Simulation summary

## PtZrH (P4/nmm, no. 129)
r2SCAN meta-GGA results
cell volume V: 79.98 Å³
number of formula units Z: 2